Cu4CaSr2O8 (Cmmm) by r²SCAN -> energy above the convex hull 23 meV per atom, cohesive energy 4.65 eV atom⁻¹, density of states at the Fermi level 0.22 per eV per atom, unenhanced Sommerfeld coefficient γ 7.7 mJ/(mol K²), density ρ 5.27 g/cm3
AmNa2Se3 (C2/m) by r2SCAN+rVV10 -> energy above the convex hull 45 meV per atom, cohesive energy 3.59 eV atom⁻¹, density of states at the Fermi level 0.35 per eV per atom, unenhanced Sommerfeld coefficient γ 4.98 mJ/(mol K²), density ρ 5.69 g/cm3, ΔEf with SOC -1.464 eV atom⁻¹
In3ZrSc12 (P4/mmm) by r²SCAN -> energy above the convex hull 36 meV per atom, cohesive energy 4.08 eV atom⁻¹, density of states at the Fermi level 0.70 per eV per atom, unenhanced Sommerfeld coefficient γ 26.2 mJ/(mol K²), density ρ 4.31 g/cm3
Zn4Ir2Ni (I4/mmm) by r²SCAN -> energy above the convex hull 27 meV per atom, cohesive energy 3.79 eV atom⁻¹, density of states at the Fermi level 0.17 per eV per atom, unenhanced Sommerfeld coefficient γ 2.80 mJ/(mol K²), density ρ 11.65 g/cm3, ΔEf with SOC -0.232 eV atom⁻¹
TcYbO3 (R3c) by r²SCAN -> energy above the convex hull 104 meV per atom, cohesive energy 5.80 eV atom⁻¹, density of states at the Fermi level 0.33 per eV per atom, unenhanced Sommerfeld coefficient γ 3.85 mJ/(mol K²), density ρ 8.82 g/cm3, ΔEf with SOC -2.444 eV atom⁻¹
Cu2Bi5O12 (C2/m) by r²SCAN -> energy above the convex hull 84 meV per atom, cohesive energy 3.76 eV atom⁻¹, density of states at the Fermi level 0.22 per eV per atom, unenhanced Sommerfeld coefficient γ 9.7 mJ/(mol K²), density ρ 8.91 g/cm3, ΔEf with SOC -0.827 eV atom⁻¹
ZnNi2Ba (R-3m) by r²SCAN -> energy above the convex hull 0.0 meV per atom, cohesive energy 3.35 eV atom⁻¹, density of states at the Fermi level 0.64 per eV per atom, unenhanced Sommerfeld coefficient γ 6.00 mJ/(mol K²), density ρ 6.44 g/cm3
Cr2TlBr6 (P-31m) by r2SCAN+U+rVV10 -> energy above the convex hull 57 meV per atom, density of states at the Fermi level 0.37 per eV per atom, unenhanced Sommerfeld coefficient γ 7.74 mJ/(mol K²), density ρ 4.75 g/cm3, ΔEf with SOC -0.903 eV atom⁻¹
Sc2SbS (R3m) by r²SCAN -> energy above the convex hull 129 meV per atom, cohesive energy 4.89 eV atom⁻¹, density of states at the Fermi level 0.56 per eV per atom, unenhanced Sommerfeld coefficient γ 5.32 mJ/(mol K²), density ρ 4.73 g/cm3, ΔEf with SOC -1.503 eV atom⁻¹
Zn2PdNi (P4/mmm) by r²SCAN -> energy above the convex hull 37 meV per atom, cohesive energy 3.31 eV atom⁻¹, density of states at the Fermi level 0.27 per eV per atom, unenhanced Sommerfeld coefficient γ 2.52 mJ/(mol K²), density ρ 9.57 g/cm3
Sn4GaMg5 (P4/mmm) by r²SCAN -> energy above the convex hull 115 meV per atom, cohesive energy 2.53 eV atom⁻¹, density of states at the Fermi level 0.39 per eV per atom, unenhanced Sommerfeld coefficient γ 9.3 mJ/(mol K²), density ρ 4.92 g/cm3, ΔEf with SOC -0.083 eV atom⁻¹
ordered Ba0.5Sr0.5PdAs2 (Amm2) by r²SCAN -> energy above the convex hull 8 meV per atom, cohesive energy 3.84 eV atom⁻¹, density of states at the Fermi level 0.30 per eV per atom, unenhanced Sommerfeld coefficient γ 2.80 mJ/(mol K²), density ρ 6.69 g/cm3
Ga4PtNiSc2 (Amm2) by r²SCAN -> energy above the convex hull 11 meV per atom, cohesive energy 4.53 eV atom⁻¹, density of states at the Fermi level 0.36 per eV per atom, unenhanced Sommerfeld coefficient γ 6.72 mJ/(mol K²), density ρ 8.01 g/cm3, ΔEf with SOC -0.806 eV atom⁻¹
Zr2ScAg2S6 (P-31m) by r²SCAN -> energy above the convex hull 78 meV per atom, cohesive energy 4.98 eV atom⁻¹, density of states at the Fermi level 0.35 per eV per atom, unenhanced Sommerfeld coefficient γ 9.0 mJ/(mol K²), density ρ 4.64 g/cm3
BaAg5In (Pnma) by r²SCAN -> energy above the convex hull 1 meV per atom, cohesive energy 2.90 eV atom⁻¹, density of states at the Fermi level 0.31 per eV per atom, unenhanced Sommerfeld coefficient γ 5.04 mJ/(mol K²), density ρ 8.44 g/cm3
CuPt4Ni5 (C2/m) by r²SCAN -> energy above the convex hull 20 meV per atom, cohesive energy 5.09 eV atom⁻¹, density of states at the Fermi level 0.89 per eV per atom, unenhanced Sommerfeld coefficient γ 21.1 mJ/(mol K²), density ρ 14.81 g/cm3, ΔEf with SOC -0.099 eV atom⁻¹
IrRh2Y3 (P4/mmm) by r²SCAN -> energy above the convex hull 11 meV per atom, cohesive energy 5.94 eV atom⁻¹, density of states at the Fermi level 0.36 per eV per atom, unenhanced Sommerfeld coefficient γ 5.04 mJ/(mol K²), density ρ 9.22 g/cm3, ΔEf with SOC -0.864 eV atom⁻¹
GaCu6Si (P-6m2) by r²SCAN -> energy above the convex hull 18 meV per atom, cohesive energy 3.94 eV atom⁻¹, density of states at the Fermi level 0.30 per eV per atom, unenhanced Sommerfeld coefficient γ 5.68 mJ/(mol K²), density ρ 8.37 g/cm3
GaZn2Ti5 (I4/mmm) by r²SCAN -> energy above the convex hull 12 meV per atom, cohesive energy 3.94 eV atom⁻¹, density of states at the Fermi level 0.64 per eV per atom, unenhanced Sommerfeld coefficient γ 12.08 mJ/(mol K²), density ρ 5.76 g/cm3
Co6HfSi6 (P6/mmm) by r²SCAN -> energy above the convex hull 111 meV per atom, cohesive energy 5.27 eV atom⁻¹, density of states at the Fermi level 0.50 per eV per atom, unenhanced Sommerfeld coefficient γ 15.3 mJ/(mol K²), density ρ 7.65 g/cm3, ΔEf with SOC -0.449 eV atom⁻¹
Mo6AuTe6 (C2/m) by r2SCAN+rVV10 -> energy above the convex hull 26 meV per atom, cohesive energy 4.43 eV atom⁻¹, density of states at the Fermi level 0.32 per eV per atom, unenhanced Sommerfeld coefficient γ 9.6 mJ/(mol K²), density ρ 7.81 g/cm3, ΔEf with SOC -0.198 eV atom⁻¹
Ga3Ru2La (P6/mmm) by r²SCAN -> energy above the convex hull 81 meV per atom, cohesive energy 4.63 eV atom⁻¹, density of states at the Fermi level 0.81 per eV per atom, unenhanced Sommerfeld coefficient γ 11.46 mJ/(mol K²), density ρ 8.52 g/cm3
K3FeTe2O9 (P-3m1) by r2SCAN+U -> energy above the convex hull 71 meV per atom, density of states at the Fermi level 0.03 per eV per atom, unenhanced Sommerfeld coefficient γ 1.1 mJ/(mol K²), density ρ 5.17 g/cm3, ΔEf with SOC -1.522 eV atom⁻¹
Al3AgSc3Si2 (P-62m) by r²SCAN -> energy above the convex hull 13 meV per atom, cohesive energy 4.48 eV atom⁻¹, density of states at the Fermi level 0.55 per eV per atom, unenhanced Sommerfeld coefficient γ 11.70 mJ/(mol K²), density ρ 4.01 g/cm3